Computed values

We ran DFT (LDA) on ordered InSe0.5S0.5 [C2/m, No. 12] and found that its unit cell volume (16 atoms) is 373.9 Å³ and its volume per atom is 23.37 Å³.

When Pt3TeS4Se [R3] is calculated with r2SCAN+D3(BJ), the unit cell volume (hexagonal axes) is 539.8 Å³ and the number of formula units Z is 3.

We ran r2SCAN+rVV10 on MgZrBi [P4/nmm, No. 129] and found that its unit cell volume is 144.9 Å³ and its number of formula units Z is 2.

We ran PET-MAD-S 1.6 (machine-learned potential) on BaSrSbF [P4/nmm, No. 129] and found that its unit cell volume (Z = 2) is 256.0 Å³.

When alpha-antimony tetroxide is calculated with r2SCAN+rVV10, the unit cell volume is 308.4 Å³, the number of atoms in the cell is 24 and the volume per atom is 12.85 Å³.

We ran MS1 on Mg2Si2P3As [C2, No. 5] and found that its unit cell volume (16 atoms) is 345.3 Å³.

When Sc2SbTe [P63/mmc, No. 194] is calculated with r2SCAN+rVV10, the unit cell volume (8 atoms) is 201.9 Å³.

We ran DFT-PBEsol on CoPtSi4 [P4/mmm, No. 123] and found that its unit cell volume is 84.48 Å³, its number of atoms in the cell is 6 and its volume per atom is 14.08 Å³.

We ran DFT-r2SCAN on TiMoN2 [P4/mmm, No. 123] and found that its unit cell volume is 39.48 Å³ and its number of atoms in the cell is 4.

When Ni2AuCuIn8 [P422] is calculated with DFT-r2SCAN, the unit cell volume (Z = 1) is 234.4 Å³ and the volume per atom is 19.53 Å³.

We ran SevenNet-0 (machine-learned potential) on Lu2ScAuO6 [P-1, No. 2] and found that its unit cell volume is 125.8 Å³, its number of atoms in the cell is 10 and its volume per atom is 12.58 Å³.

We ran DFT-r2SCAN on Nb2MoCN2 [P-6m2, No. 187] and found that its unit cell volume is 64.72 Å³ and its number of formula units Z is 1.

When HgTe (mercury telluride) [F-43m, No. 216] is calculated with SevenNet-0 (machine-learned potential), the unit cell volume (8 atoms) is 296.1 Å³.

When MgZn3S2Se2 [C2] is calculated with PET-OMAD-S (machine-learned potential), the unit cell volume is 345.2 Å³, the number of formula units Z is 2 and the volume per atom is 21.58 Å³.

When VAu3 [Pm-3m, No. 221] is calculated with SevenNet-l3i5 (machine-learned potential), the unit cell volume (4 atoms) is 70.33 Å³ and the volume per atom is 17.58 Å³.

We ran DFT-PBE on AuCuSn8 [C222, No. 21] and found that its unit cell volume (20 atoms) is 519.1 Å³.

When CdZnGe2As4 [I-42m, No. 121] is calculated with DFT-HSE06, the unit cell volume is 385.0 Å³, the number of formula units Z is 2 and the volume per atom is 24.06 Å³.

We ran PET-OMat-S (machine-learned potential) on CsRb3H4Se4 [P1, No. 1] and found that its unit cell volume is 384.8 Å³ and its number of formula units Z is 1.

When Rb2SiF6 (rubidium hexafluorosilicate) [Fm-3m, No. 225] is calculated with DFT-PBE, the unit cell volume (36 atoms) is 640.9 Å³.

We ran DFT-r2SCAN on Ru2P (diruthenium phosphide) [Pnma, No. 62] and found that its unit cell volume (Z = 4) is 157.7 Å³.

When Na8IrPtO8 [P4/m, No. 83] is calculated with SevenNet-0 (machine-learned potential), the unit cell volume is 259.4 Å³ and the number of atoms in the cell is 18.

We ran DFT-r2SCAN on KRu(CO3)2 [R-3, No. 148] and found that its unit cell volume (hexagonal axes, 30 atoms) is 369.9 Å³ and its volume per atom is 12.33 Å³.

We ran r2SCAN+U on LiMg2Mn2CrO8 [Cm] and found that its unit cell volume is 282.8 Å³ and its number of formula units Z is 2.

When Rb2KTlBr4 [P2/m, No. 10] is calculated with MACE-MPA-0 (machine-learned potential), the unit cell volume is 323.5 Å³, the number of formula units Z is 1 and the volume per atom is 40.43 Å³.

We ran r2SCAN+D3(BJ) on Mg2AgCl5 [Cmcm] and found that its unit cell volume is 711.6 Å³ and its number of atoms in the cell is 32.

We ran revPBE on InBPAs [R3m, No. 160] and found that its unit cell volume (hexagonal axes, Z = 3) is 243.2 Å³.

We ran r2SCAN+rVV10 on Ta5SnAs4 [I41, No. 80] and found that its unit cell volume is 718.0 Å³ and its number of atoms in the cell is 40.

When B4Sb3P [P-43m, No. 215] is calculated with PET-MAD-S 1.6+D3(BJ) (machine-learned potential), the unit cell volume is 128.0 Å³ and the number of atoms in the cell is 8.

When rhombohedral phosphorus is calculated with r2SCAN+D3(BJ), the unit cell volume (hexagonal axes, 6 atoms) is 92.67 Å³.

We ran SevenNet-l3i5 (machine-learned potential) on stishovite (silica) [P42/mnm, No. 136] and found that its unit cell volume (6 atoms) is 48.25 Å³ and its volume per atom is 8.042 Å³.

When MnCoSb4 [P2/m] is calculated with DFT-PBE, the unit cell volume is 127.9 Å³ and the number of atoms in the cell is 6.

We ran DFT-PBEsol on Nb3Ru6AlNi2 [Immm, No. 71] and found that its unit cell volume is 334.0 Å³ and its number of formula units Z is 2.